Calculated properties

r2SCAN+SOC run on NbRhSi (Pnma, #62) (remark: The undoped crystal's own electrons and holes change the coefficient by 10 μV/K or more up to 10²¹ per cm³ at 300 K, up to 10²¹ at 600 K and up to 10²¹ at 900 K, and the second set's often at heavier doping and lower temperature too. Those values hang on the overlap, and on giving electrons and holes the same relaxation time. HSE06 gives these bands no gap) finished: thermopower of the undoped material at 300 K assuming DOS-proportional scattering = 3 μV K⁻¹, thermopower of the undoped material at 600 K assuming DOS-proportional scattering = -5 μV K⁻¹, thermopower of the undoped material at 900 K assuming DOS-proportional scattering = -7 μV K⁻¹
r2SCAN+SOC run on HfZnPN (R-3m, #166) (remark: The undoped crystal's own electrons and holes change the coefficient by 10 μV/K or more up to 10¹⁹ per cm³ at 600 K and up to 10²⁰ at 900 K, and the second set's often at heavier doping and lower temperature too. Those values hang on the gap, and on giving electrons and holes the same relaxation time. r2SCAN usually makes a gap too narrow. HSE06 gives these bands a gap of 0.78 eV) finished: thermopower of the undoped material at 300 K assuming DOS-proportional scattering = 538 μV K⁻¹, thermopower of the undoped material at 600 K assuming DOS-proportional scattering = 272 μV K⁻¹, thermopower of the undoped material at 900 K assuming DOS-proportional scattering = 188 μV K⁻¹
r2SCAN+SOC run on wurtz-stannite AgCd2GaSe4 (remark: The undoped crystal's own electrons and holes change the coefficient by 10 μV/K or more up to 10¹⁸ per cm³ at 900 K, and the second set's often at heavier doping and lower temperature too. Those values hang on the gap, and on giving electrons and holes the same relaxation time. r2SCAN usually makes a gap too narrow. HSE06 gives these bands a gap of 1.46 eV) finished: thermopower of the undoped material at 600 K assuming DOS-proportional scattering = -799 μV K⁻¹, thermopower of the undoped material at 900 K assuming DOS-proportional scattering = -522 μV K⁻¹
HSE06+SOC run on AsTeSe (C2/m, #12) finished: thermopower of the undoped material at 300 K assuming DOS-proportional scattering = 377 μV K⁻¹, thermopower of the undoped material at 600 K assuming DOS-proportional scattering = 243 μV K⁻¹, thermopower of the undoped material at 900 K assuming DOS-proportional scattering = 172 μV K⁻¹
r2SCAN+SOC run on BiZnO2F (P4mm, #99) finished: thermopower of the undoped material at 900 K assuming DOS-proportional scattering = -725 μV K⁻¹
r2SCAN+SOC run on PbFCl-type YSF finished: thermopower of the undoped material at 900 K assuming DOS-proportional scattering = -952 μV K⁻¹
HSE06+SOC run on ScNbPt2Sn2 (Pmn2_1, #31) finished: thermopower of the undoped material at 600 K assuming DOS-proportional scattering = 100 μV K⁻¹, thermopower of the undoped material at 900 K assuming DOS-proportional scattering = 135 μV K⁻¹
r2SCAN+SOC run on Mo2Te3Se (P3m1, #156) (remark: The undoped crystal's own electrons and holes change the coefficient by 10 μV/K or more up to 10¹⁸ per cm³ at 600 K and up to 10¹⁹ at 900 K, and the second set's often at heavier doping and lower temperature too. Those values, of which some even have their sign reversed, hang on the gap, and on giving electrons and holes the same relaxation time. r2SCAN usually makes a gap too narrow. HSE06 gives these bands a gap of 0.95 eV) finished: thermopower of the undoped material at 300 K assuming DOS-proportional scattering = -463 μV K⁻¹, thermopower of the undoped material at 600 K assuming DOS-proportional scattering = -135 μV K⁻¹, thermopower of the undoped material at 900 K assuming DOS-proportional scattering = -40 μV K⁻¹
r2SCAN+SOC run on wurtzite-stannite Cu2MgSiSe4 finished: thermopower of the undoped material at 900 K assuming DOS-proportional scattering = -733 μV K⁻¹
HSE06+SOC run on CuCdAlTe3 (Cm, #8) finished: thermopower of the undoped material at 900 K assuming DOS-proportional scattering = -668 μV K⁻¹
r2SCAN+SOC run on MgSc2HfN4 (P2/m) (remark: The undoped crystal's own electrons and holes change the coefficient by 10 μV/K or more up to 10¹⁸ per cm³ at 300 K, up to 10²⁰ at 600 K and up to 10²⁰ at 900 K, and the second set's often at heavier doping and lower temperature too. Those values, of which some even have their sign reversed, hang on the gap, and on giving electrons and holes the same relaxation time. r2SCAN usually makes a gap too narrow. HSE06 gives these bands a gap of 0.72 eV) finished: thermopower of the undoped material at 300 K assuming DOS-proportional scattering = -253 μV K⁻¹, thermopower of the undoped material at 600 K assuming DOS-proportional scattering = -187 μV K⁻¹, thermopower of the undoped material at 900 K assuming DOS-proportional scattering = -156 μV K⁻¹
r2SCAN+SOC run on Ca3Si9B36C (R3m) finished: thermopower of the undoped material at 900 K assuming DOS-proportional scattering = -839 μV K⁻¹
HSE06+SOC run on CaSn2Se3 (Immm, #71) finished: thermopower of the undoped material at 600 K assuming DOS-proportional scattering = 351 μV K⁻¹, thermopower of the undoped material at 900 K assuming DOS-proportional scattering = 262 μV K⁻¹
r2SCAN+SOC run on CdZn4Se5 (R3m, #160) finished: thermopower of the undoped material at 900 K assuming DOS-proportional scattering = -723 μV K⁻¹
r2SCAN+SOC run on Ga2AlTe3 (C2/m, #12) finished: thermopower of the undoped material at 900 K assuming DOS-proportional scattering = 218 μV K⁻¹
r2SCAN+SOC run on BaSrMgSb2 (Cmc2_1, #36) (remark: The undoped crystal's own electrons and holes change the coefficient by 10 μV/K or more up to 10¹⁸ per cm³ at 900 K, and the second set's often at heavier doping and lower temperature too. Those values hang on the gap, and on giving electrons and holes the same relaxation time. r2SCAN usually makes a gap too narrow. HSE06 gives these bands a gap of 0.86 eV) finished: thermopower of the undoped material at 600 K assuming DOS-proportional scattering = -275 μV K⁻¹, thermopower of the undoped material at 900 K assuming DOS-proportional scattering = -254 μV K⁻¹
HSE06+SOC run on BaSr3Bi2O (I4mm, #107) finished: thermopower of the undoped material at 600 K assuming DOS-proportional scattering = -188 μV K⁻¹, thermopower of the undoped material at 900 K assuming DOS-proportional scattering = -120 μV K⁻¹
r2SCAN+SOC run on Cs2SnI6 (Fm-3m) (remark: The undoped crystal's own electrons and holes change the coefficient by 10 μV/K or more up to 10¹⁸ per cm³ at 300 K, up to 10¹⁹ at 600 K and up to 10²⁰ at 900 K, and the second set's often at heavier doping and lower temperature too. Those values, of which some even have their sign reversed, hang on the gap, and on giving electrons and holes the same relaxation time. r2SCAN usually makes a gap too narrow. HSE06 gives these bands a gap of 0.64 eV) finished: thermopower of the undoped material at 300 K assuming DOS-proportional scattering = -370 μV K⁻¹, thermopower of the undoped material at 600 K assuming DOS-proportional scattering = -208 μV K⁻¹, thermopower of the undoped material at 900 K assuming DOS-proportional scattering = -154 μV K⁻¹
HSE06+SOC run on CuGaSeS (I212121) finished: thermopower of the undoped material at 900 K assuming DOS-proportional scattering = -957 μV K⁻¹
r2SCAN+SOC run on Ge5Te4S (Imm2, #44) (remark: The undoped crystal's own electrons and holes change the coefficient by 10 μV/K or more up to 10¹⁹ per cm³ at 600 K and up to 10¹⁹ at 900 K, and the second set's often at heavier doping and lower temperature too. Those values hang on the gap, and on giving electrons and holes the same relaxation time. r2SCAN usually makes a gap too narrow. HSE06 gives these bands a gap of 0.47 eV) finished: thermopower of the undoped material at 300 K assuming DOS-proportional scattering = 450 μV K⁻¹, thermopower of the undoped material at 600 K assuming DOS-proportional scattering = 234 μV K⁻¹, thermopower of the undoped material at 900 K assuming DOS-proportional scattering = 158 μV K⁻¹
r2SCAN+SOC run on Ag2BeSnSe4 (I-4, #82) (remark: The undoped crystal's own electrons and holes change the coefficient by 10 μV/K or more up to 10¹⁸ per cm³ at 900 K, and the second set's often at heavier doping and lower temperature too. Those values hang on the gap, and on giving electrons and holes the same relaxation time. r2SCAN usually makes a gap too narrow. HSE06 gives these bands a gap of 1.39 eV) finished: thermopower of the undoped material at 600 K assuming DOS-proportional scattering = -694 μV K⁻¹, thermopower of the undoped material at 900 K assuming DOS-proportional scattering = -443 μV K⁻¹
r2SCAN+SOC run on C6H4Cu2N4S2 (P2_1/c, #14) (remark: The undoped crystal's own electrons and holes change the coefficient by 10 μV/K or more up to 10¹⁹ per cm³ at 900 K, and the second set's often at heavier doping and lower temperature too. Those values hang on the gap, and on giving electrons and holes the same relaxation time. r2SCAN usually makes a gap too narrow. HSE06 gives these bands a gap of 2.05 eV) finished: thermopower of the undoped material at 600 K assuming DOS-proportional scattering = 722 μV K⁻¹, thermopower of the undoped material at 900 K assuming DOS-proportional scattering = 504 μV K⁻¹
r2SCAN+SOC run on Ca4In2N (I4_1/amd, #141) (remark: The undoped crystal's own electrons and holes change the coefficient by 10 μV/K or more up to 10²⁰ per cm³ at 300 K, up to 10²¹ at 600 K and up to 10²¹ at 900 K, and the second set's often at heavier doping and lower temperature too. Those values hang on the overlap, and on giving electrons and holes the same relaxation time. r2SCAN can close a real gap. HSE06 gives these bands no gap) finished: thermopower of the undoped material at 300 K assuming DOS-proportional scattering = -15 μV K⁻¹
HSE06+SOC run on ScAuSi (P-6m2, #187) finished: thermopower of the undoped material at 300 K assuming DOS-proportional scattering = 54 μV K⁻¹, thermopower of the undoped material at 600 K assuming DOS-proportional scattering = 89 μV K⁻¹, thermopower of the undoped material at 900 K assuming DOS-proportional scattering = 78 μV K⁻¹
HSE06+SOC run on gamma-GeSe (P63mc) finished: thermopower of the undoped material at 300 K assuming DOS-proportional scattering = 76 μV K⁻¹, thermopower of the undoped material at 600 K assuming DOS-proportional scattering = 88 μV K⁻¹, thermopower of the undoped material at 900 K assuming DOS-proportional scattering = 90 μV K⁻¹
r2SCAN+SOC run on chalcopyrite MgSnAs2 (I-42d) (remark: The undoped crystal's own electrons and holes change the coefficient by 10 μV/K or more up to 10¹⁸ per cm³ at 900 K, and the second set's often at heavier doping and lower temperature too. Those values hang on the gap, and on giving electrons and holes the same relaxation time. r2SCAN usually makes a gap too narrow. HSE06 gives these bands a gap of 1.25 eV) finished: thermopower of the undoped material at 600 K assuming DOS-proportional scattering = -810 μV K⁻¹, thermopower of the undoped material at 900 K assuming DOS-proportional scattering = -533 μV K⁻¹
r2SCAN+SOC run on Bi6MoO12 (R-3) finished: thermopower of the undoped material at 900 K assuming DOS-proportional scattering = 219 μV K⁻¹
HSE06+SOC run on K2PdP2 (Cmcm, #63) finished: thermopower of the undoped material at 900 K assuming DOS-proportional scattering = 522 μV K⁻¹
r2SCAN+SOC run on Li3As (P6_3/mmc, #194) (remark: The undoped crystal's own electrons and holes change the coefficient by 10 μV/K or more up to 10¹⁸ per cm³ at 900 K, and the second set's often at heavier doping and lower temperature too. Those values hang on the gap, and on giving electrons and holes the same relaxation time. r2SCAN usually makes a gap too narrow. HSE06 gives these bands a gap of 1.08 eV) finished: thermopower of the undoped material at 600 K assuming DOS-proportional scattering = -688 μV K⁻¹, thermopower of the undoped material at 900 K assuming DOS-proportional scattering = -514 μV K⁻¹
r2SCAN+SOC run on P (P-3m1, #164) (remark: The undoped crystal's own electrons and holes change the coefficient by 10 μV/K or more up to 10¹⁹ per cm³ at 600 K and up to 10²⁰ at 900 K, and the second set's often at heavier doping and lower temperature too. Those values, of which some even have their sign reversed, hang on the gap, and on giving electrons and holes the same relaxation time. r2SCAN usually makes a gap too narrow. HSE06 gives these bands a gap of 0.81 eV) finished: thermopower of the undoped material at 300 K assuming DOS-proportional scattering = -392 μV K⁻¹, thermopower of the undoped material at 600 K assuming DOS-proportional scattering = -154 μV K⁻¹, thermopower of the undoped material at 900 K assuming DOS-proportional scattering = -71 μV K⁻¹
HSE06+SOC run on Ba3SrGe2 (Ibam, #72) finished: thermopower of the undoped material at 300 K assuming DOS-proportional scattering = -351 μV K⁻¹, thermopower of the undoped material at 600 K assuming DOS-proportional scattering = -206 μV K⁻¹, thermopower of the undoped material at 900 K assuming DOS-proportional scattering = -141 μV K⁻¹
HSE06+SOC run on BaSr3Si2 (Pmc2_1, #26) finished: thermopower of the undoped material at 300 K assuming DOS-proportional scattering = -642 μV K⁻¹, thermopower of the undoped material at 600 K assuming DOS-proportional scattering = -398 μV K⁻¹, thermopower of the undoped material at 900 K assuming DOS-proportional scattering = -303 μV K⁻¹